{"formula": "Sc6Bi5Te", "sg": "C2/m, no. 12", "xc": "r²SCAN+rVV10", "stiffness matrix element C46 [GPa]": 17.8}
{"formula": "NiCoS2", "sg": "P-4m2", "xc": "LAK", "remark": "not the ground state; doubtful: it includes the strain energy of another functional's geometry", "formation energy per atom [eV per atom]": -0.36}